DFT results

Calculations on the Sn(100)/ML arsenene junction with r²SCAN+rVV10 with HSE06 band edges (remark: this method failed a lab check: a barrier's change between two contacts, against spectra) yield an electron Schottky barrier of 0.694 eV and a hole Schottky barrier of 1.41 eV.
Calculations on cubic Co₂MnSi(110)/NaCl-type KH(110) with r²SCAN+rVV10 with HSE06 band edges (remark: this method failed a lab check: a barrier's change between two metals on one substrate) yield an electron Schottky barrier of 0.440 eV and a hole Schottky barrier of 4.07 eV.
With r²SCAN+rVV10 with HSE06 band edges, we obtain for a CuAu(101) coating on LiTaO₃(10−10) an electron Schottky barrier of 1.69 eV.
With r²SCAN with HSE06 band edges, we obtain for a Pb/AlGaAs₂(001) Schottky junction (remark: this method failed a lab check: a barrier's change between two contacts on one III–V crystal; this method failed a lab check: a barrier's change between two nitrides or other such compounds on Si or Ge) an electron Schottky barrier of 1.31 eV and a hole Schottky barrier of 0.43 eV.
With r²SCAN with HSE06 band edges, we obtain for a TiSi/Si(110) Schottky junction, with Sb segregation (remark: this method failed its lab check) an electron Schottky barrier of 0.38 eV and a hole Schottky barrier of 0.74 eV.
Calculations on the interface between a-Tm₀.₈Si₀.₂O₁.₃₇N₀.₁₅ and 4H-SiC with r²SCAN with hybrid band edges (remark: a learned potential made the glass; this method failed a lab check: barrier for electrons; 4f levels left out) yield a conduction band offset (barrier for electrons) of 0.434 eV.
With r²SCAN with HSE06 band edges, we obtain for a Pt₂Si/3C-SiC(110) Schottky junction (remark: this method failed its lab check) an electron Schottky barrier of 0.43 eV and a hole Schottky barrier of 1.80 eV. Measurements on Pt2Si on SiC (α) find a Schottky barrier for electrons of 1.26 eV (n-type, polycrystalline silicide contact).
With r²SCAN+rVV10 with HSE06 band edges, we obtain for a Sr(001) coating on diamond-type C(110) an electron Schottky barrier of 3.91 eV.
With r²SCAN with HSE06 band edges, we obtain for an IrGa/N-terminated diamond(100) Schottky junction (remark: this method failed its lab check) an electron Schottky barrier of 3.33 eV and a hole Schottky barrier of 1.97 eV.
With r²SCAN, we obtain for WSi₂(110)/Si(001) contact with Sn dopant atoms on interfacial Si sites (1.12×10¹⁴ atoms/cm²) (remark: an idealized interface; this method failed its lab check) a Schottky barrier height for electrons, φBn of 0.55 eV and a φB,p of 0.23 eV.
Calculations on hexagonal TaSi₂(10-11)/orthorhombic Ca₂Si(001) with r²SCAN+rVV10 with HSE06 band edges (remark: this method failed a lab check: a barrier's change between two metals on one substrate) yield an electron Schottky barrier of 0.25 eV and a hole Schottky barrier of 0.42 eV.
With r²SCAN+rVV10 with HSE06 band edges, we obtain for hexagonal Hf₅Si₃(0001)/tetragonal LaOF(101) (remark: this method failed a lab check: a barrier's change between two metals on one substrate) an electron Schottky barrier of 2.42 eV and a hole Schottky barrier of 3.97 eV.
With r²SCAN+rVV10 with HSE06 band edges, we obtain for an Ag(111) coating on BaWO₄(001) an electron Schottky barrier of 2.13 eV.
Calculations on Ti5Sn3 on AlAs(001) with r²SCAN with HSE06 band edges (remark: this method failed its lab check) yield an electron Schottky barrier of 0.89 eV and a hole Schottky barrier of 1.10 eV.
Calculations on 3C-Ag(100)/tetragonal Cu₂HgSiTe₄(110), lattice match 3 with r²SCAN+rVV10 with HSE06 band edges (remark: this method failed a lab check: a barrier's change between two metals on one substrate) yield an electron Schottky barrier of 0.519 eV and a hole Schottky barrier of 0.175 eV.
With r²SCAN with HSE06 band edges, we obtain for an YZn₁₂/GaN(10-10) Schottky junction (remark: this method failed its lab check) an electron Schottky barrier of 1.20 eV and a hole Schottky barrier of 1.95 eV.
Calculations on cubic BaMoO₃(100)/tetragonal Ga₂AsP(001) [zincblende (100)], lattice match 4 with r²SCAN+rVV10 with HSE06 band edges (remark: this method failed a lab check: a barrier's change between two metals on one substrate) yield an electron Schottky barrier of 0.520 eV and a hole Schottky barrier of 1.24 eV.
With r²SCAN+rVV10 with HSE06 band edges, we obtain for rhombohedral PtTe(0001)/zircon-type ZrSiO₄(100) (remark: this method failed a lab check: a barrier's change between two metals on one substrate) an electron Schottky barrier of 2.31 eV and a hole Schottky barrier of 4.18 eV.
With r²SCAN+rVV10 with HSE06 band edges, we obtain for a Re(0001) coating on Ta₃N₅(110) an electron Schottky barrier of 0.31 eV.
With r²SCAN+rVV10 with HSE06 band edges, we obtain for monoclinic Ta₂Te₃(20-1)/4H-CdBr₂(0001) [4H polytype] (remark: this method failed a lab check: a barrier's change between two metals on one substrate) an electron Schottky barrier of 0.858 eV and a hole Schottky barrier of 3.03 eV.
With r²SCAN with HSE06 band edges, we obtain for HfMo2 on ZnO(10-10) (remark: this method failed its lab check) an electron Schottky barrier of -0.45 eV and a hole Schottky barrier of 2.95 eV.
Calculations on the interface between a-Hf₀.₉Nd₀.₁O₁.₉₅ and 4H-SiC with r²SCAN with hybrid band edges (remark: a learned potential made the glass; this method failed a lab check: barrier for electrons; 4f levels left out) yield a conduction band offset (barrier for electrons) of 0.844 eV.
With r²SCAN with HSE06 band edges, we obtain for a Zn/Ga₂AsP(110) Schottky junction (remark: this method failed a lab check: a barrier's change between two contacts on one III–V crystal; this method failed a lab check: a barrier's change between two nitrides or other such compounds on Si or Ge) an electron Schottky barrier of 1.14 eV and a hole Schottky barrier of 0.67 eV.
With r²SCAN+rVV10 with HSE06 band edges, we obtain for Fm-3m Ni(100) on P43212 ZnP2(001) (remark: this method failed a lab check: a barrier's change between two metals on one substrate) an electron Schottky barrier of 0.914 eV and a hole Schottky barrier of 1.21 eV.
With r²SCAN+rVV10 with HSE06 band edges, we obtain for a V(110) coating on Al-terminated LiAlO₂(101) an electron Schottky barrier of 2.55 eV.
Calculations on the Sn(101)/ML MoSSe (S side down) junction with r²SCAN+rVV10 with HSE06 band edges (remark: this method failed a lab check: a barrier's change between two contacts, against spectra) yield an electron Schottky barrier of 0.395 eV and a hole Schottky barrier of 1.552 eV.
Calculations on a Cu(111) coating on CdF₂(111) with r²SCAN+rVV10 with HSE06 band edges yield an electron Schottky barrier of 0.676 eV.
With r²SCAN with HSE06 band edges, we obtain for a Sr/Si(110) Schottky junction an electron Schottky barrier of 0.38 eV and a hole Schottky barrier of 0.74 eV.
With r²SCAN with HSE06 band edges, we obtain for Al on Si(001) (remark: this method failed a lab check: a barrier's change between two contacts on one III–V crystal; this method failed a lab check: a barrier's change between two nitrides or other such compounds on Si or Ge) an electron Schottky barrier of 0.57 eV and a hole Schottky barrier of 0.55 eV. As measured, Al on Si has a Schottky barrier for electrons of 0.71 eV (single crystal, film, (111) face, type A epitaxial interface) and a Schottky barrier for holes of 0.58 eV (typical value, p-type).
With r²SCAN+rVV10 with HSE06 band edges, we obtain for Fm-3m ThN(110) on Fddd BaAu2P4(001) (remark: this method failed a lab check: a barrier's change between two metals on one substrate) an electron Schottky barrier of 0.567 eV and a hole Schottky barrier of 0.200 eV.
With r²SCAN with HSE06 band edges, we obtain for a LaIr₂/AlP(001) Schottky junction (remark: this method failed its lab check) an electron Schottky barrier of 0.56 eV and a hole Schottky barrier of 1.69 eV.
Calculations on a Zn(0001) coating on Li₂O(111) with r²SCAN+rVV10 with HSE06 band edges yield an electron Schottky barrier of 4.23 eV.